Calculated properties

compound, symmetry, case, theory, remark, result
SrUZrS6, "P-31c, #163", -, r2SCAN+rVV10, -, mean Bader charge (Sr) 1.60 e; mean Bader charge (U) 2.20 e; mean Bader charge (Zr) 2.20 e; mean Bader charge (S) -1.00 e
Mn2Pt5Cu, I4/mmm, -, r2SCAN, -, reflectance (450 nm) 60 %; reflectance (550 nm) 58 %; reflectance (633 nm) 61 %; reflectance (650 nm) 60 %
V2O3(SeO4)2, "C2/c, #15", T = 300 K, r2SCAN, -, lattice thermal conductivity 2.7 W/(m K); isotopically pure lattice thermal conductivity 2.7 W/(m K); lattice thermal conductivity in 100 nm grains 2.1 W/(m K); lattice thermal diffusivity 1.2 mm²/s; isochoric heat capacity 2.25 MJ/(m³ K); heat capacity weighted anharmonic linewidth percent of frequency 2.3
NbPt3, Pmmn, at 600 K, r2SCAN, -, frequency below which heat is carried (50%) 62 cm-1; frequency below which heat is carried (90%) 132 cm-1
Sr2AgN, "R3m, #160", -, r2SCAN+rVV10, -, field gradient Vzz (Ag) 6.56 ×10²¹ V/m²; field gradient's asymmetry (Ag) 0.00; field gradient Vzz (N) 1.28 ×10²¹ V/m²; field gradient's asymmetry (N) 0.00; quadrupole coupling size (N) 0.633 MHz; highest NQR line (N) 0.475 MHz
Rb3La2BiSe6, "C2/m, #12", -, r2SCAN+rVV10, -, volume 33.0 Å³ per atom
SrGeOS, "Pbcm, #57", -, r2SCAN, -, elastic constant (C11) 68.2 GPa; elastic constant (C12) 31.7 GPa; elastic constant (C13) 12.2 GPa; elastic constant (C22) 75.7 GPa; elastic constant (C23) 24.2 GPa; elastic constant (C33) 153 GPa
VRhAl5, "P4/mmm, #123", -, r2SCAN, -, magnetic moment 0.28 μB per atom
C6H22Br4N2Sn, "P-1, #2", at a pressure of 4 GPa, r2SCAN+D3(BJ), without LO-TO splitting, highest zone-center phonon 3238 cm⁻¹
InCr2S4, "Fd-3m, #227", -, r2SCAN + SOC, -, spin magnetisation 0.56 T
A-lanthanum oxide, -, Hf–N complex (Hf_La–N_O), PBE0, a level of Hf_La–N_O(-1) may be missing, transition level above valence band (0/-1) 5.29 eV
Y2RhGa2, "C2/m, #12", -, r2SCAN, -, width of hyperbolic range 0.00 eV; mean interband ε2 from 800 to 2500 nm 36
Y3Se2, "R-3m, #166", -, r2SCAN+rVV10, "metallic, and in good metals electrons carry most of the heat", bulk over shear modulus 1.83; longitudinal sound speed 4.71 km/s; transverse sound speed 2.65 km/s; mean sound speed 2.95 km/s; Debye temperature 295 K; minimum lattice thermal conductivity 0.63 W/(m K)
a-SbTeSe (atomic ratio Sb:Te:Se = 5:8:87), -, -, r2SCAN+rVV10, a learned potential made the glass, density 4.504 g/cm³; Young's modulus 13.645 GPa; mean coordination 2.084; mean bond length 2.448 Å; formation energy 0.072 eV/atom
KSbB2O6, "Cc, #9", -, r2SCAN, -, electron density of states mass 0.65 m_e; effective density of conduction states at 300 K 1.3e+19 per cm³; distance to the next conduction band 2.63 eV; hole mass 5.2 m_e; hole density of states mass 5.6 m_e; effective density of valence states at 300 K 3.3e+20 per cm³
LaAg6Zn2, "P4/mmm, #123", -, r2SCAN, -, reflectance (450 nm) 71 %; reflectance (550 nm) 74 %; reflectance (633 nm) 78 %; reflectance (650 nm) 79 %
Li4NpO5, "I4/m, #87", -, Boltzmann equation in r2SCAN+rVV10, without scattering by spins, ratio of the best direction's lattice thermal conductivity to the worst's at 300 K by the Boltzmann equation in r2SCAN 1.11; lattice thermal conductivity in its worst direction at 300 K by the Boltzmann equation in r2SCAN 4.14 W/(m K); mean lattice thermal conductivity in r2SCAN with dispersion forces at 300 K 4.29 W/(m K)
Ti6MnIn2, "P-62m, #189", -, r2SCAN, -, log moment slope with log volume 2.93; hydrostatic bulk modulus 98.4 GPa
CeIr2Ge2, P4/nmm, -, r2SCAN, "metallic, and in good metals electrons carry most of the heat", bulk over shear modulus 2.58; longitudinal sound speed 4.44 km/s; transverse sound speed 2.24 km/s; mean sound speed 2.52 km/s; Debye temperature 285 K; minimum lattice thermal conductivity 0.72 W/(m K)
Sr3CaRh, "Ima2, #46", -, r2SCAN, -, wavelength (dip in reflectance) 520 nm; reflectance (dip in reflectance) 46 %
Lu2PuO6, "Immm, #71", -, r2SCAN+U, -, mean Bader charge (Lu) 2.26 e; mean Bader charge (Pu) 2.70 e; mean Bader charge (O) -1.20 e
monoclinic germanium arsenide, -, T = 600 K, r2SCAN+rVV10, -, frequency below which heat is carried in 100 nm grains (50%) 62 cm-1; frequency below which heat is carried in 100 nm grains (90%) 113 cm-1
PaSbS4, "C2/m, #12", -, r2SCAN+rVV10, -, field gradient Vzz (Pa) 28.1 ×10²¹ V/m²; field gradient's asymmetry (Pa) 0.13; field gradient Vzz (Sb) 5.50 ×10²¹ V/m²; field gradient's asymmetry (Sb) 0.40; quadrupole coupling size (Sb) 72.2 MHz; highest NQR line (Sb) 21.0 MHz
Cu2GeTe3 (copper germanium telluride), "Imm2, #44", "(011) slab, outermost layer Te, subsurface Ge and, on the other side, outermost layer Cu, subsurface Te", r2SCAN+rVV10, -, mean surface energy 0.54 J/m²; mean tensile surface stress averaged over directions 0.4 N/m